r²SCAN gives the (110) surface plane of monoclinic Ca2Si5N8 (space group Cc) (remark: may be polar) a surface energy of 2.2 J/m².
MACE-MPA-0 (machine-learned potential) gives the (101) surface plane of tetragonal intermetallic Ti2V2Mn (space group I4/mmm) (11.8 Å slab) a surface energy of 2.3 J/m².
r²SCAN predicts that the (10-11) surface plane of ε-iron carbide has a surface energy of 2.1 J/m².
r²SCAN predicts that the (100) surface plane of half-Heusler MgPdSb has a surface energy of 1.0 J/m².
r2SCAN+rVV10 predicts that the (001) surface plane of orthorhombic Tl2ErCl5 (thallium erbium chloride) (space group Pnma) has a surface energy of 0.3 J/m².
MACE-MPA-0 (machine-learned potential) gives the (110) surface plane of tetragonal intermetallic V3Mo2Rh (space group P4/mmm) (8.6 Å slab) a surface energy of 2.5 J/m².
r²SCAN predicts that the (010) surface of CoNiAs (space group Pnma) (3.5 Å film) has a surface energy of 1.4 J/m².
r2SCAN+rVV10 gives the (310) surface plane of tetragonal intermetallic In5Bi3 (space group I4/mcm) a surface energy of 0.5 J/m².
r²SCAN predicts that the (001) surface plane of tetragonal BaPdF4 (barium palladium fluoride) (space group I4/mcm) (terminated by half a plane of Pd, with 2 F beneath) has a surface energy of 0.3 J/m².
r2SCAN+rVV10 predicts that the (21-34) surface of Sn2SeS (space group R3m) has a surface energy of 0.3 J/m².
r2SCAN+rVV10 predicts that the (112) surface plane of monoclinic AgZnGaSe3 (silver zinc gallium selenide) (space group Cm) has a surface energy of 0.5 J/m².
r²SCAN gives the (010) surface of Ba5Ru2O9(O2) (space group C2/c) (ending in Ba (out of Ba3Ru2) over O, 4 O, Ba2Ru2 (out of Ba3Ru2) and 2 O) a surface energy of 0.8 J/m².
r2SCAN+rVV10 predicts that the (0001) surface of CsCu7 (space group P-3m1) has a surface energy of 0.1 J/m².
r²SCAN predicts that the (001) surface plane of monoclinic Cr5Se8 (chromium selenide) (space group C2/m) (terminated by half a plane of Se, with Cr beneath) has a surface energy of 0.5 J/m².
r²SCAN predicts that the (33-1) surface plane of monoclinic In5As3S3 (space group Cm) has a surface energy of 0.5 J/m².
r²SCAN predicts that the (10-14) surface of Y2Hf3N4 (space group P-3m1) has a surface energy of 1.7 J/m².
r²SCAN gives the (110) surface plane of cubic rubidium cadmium fluoride (terminated by half a plane of F, with RbCdF beneath) a surface energy of 0.5 J/m².
GGA-PBEsol gives the (001) surface plane of monoclinic intermetallic RuFeIr3 (space group C2/m) (10.2 Å slab) a surface energy of 3.2 J/m².
r²SCAN predicts that the (110) surface plane of tetragonal intermetallic Mn3Co4Al (space group I4/mmm) has a surface energy of 2.2 J/m².
r²SCAN predicts that the (001) surface of BaGe (space group P212121) has a surface energy of 0.5 J/m².
GGA-PBEsol predicts that the (10-11) surface plane of rhombohedral intermetallic Nb2V3Mo2 (space group R-3m) (11.2 Å slab) has a surface energy of 3.1 J/m².
LDA predicts that the (010) surface of Ga2Al3As4Sb (space group Imm2) (8.2 Å film) (remark: doubtful: it includes the strain energy of another functional's geometry) has a surface energy of 0.8 J/m².
r²SCAN predicts that the (20-1) surface of HfAu4In (space group C2/m) (ending in half a plane of Au2In over HfAu2) has a surface energy of 1.3 J/m².
r²SCAN gives the (001) surface of Sr2MnO4 (space group I4/mmm) a surface energy of 0.7 J/m².